Calculated properties

crystal  symmetry  method  unit cell volume [Å³]  number of formula units Z
CuPt2NiCo2  I4/mmm, No. 139  PET-OMat-S (machine-learned potential)  306.5  4